DFT results

r2SCANh gives BaLi2P2 in Fmmm a conventional cell volume (20 atoms) of 397.1 Å³.

PBE gives Pb2BeS2Se in P3m1 a conventional cell volume (6 atoms) of 165.0 Å³ and a volume per atom of 27.50 Å³.

r2SCAN+rVV10 gives AgMnLi2B4 in P-6m2 a conventional cell volume (8 atoms) of 81.76 Å³ and a volume per atom of 10.22 Å³.

LDA gives La2PdPt in Amm2 a conventional cell volume of 190.5 Å³, a number of atoms in the cell of 8 and a volume per atom of 23.81 Å³.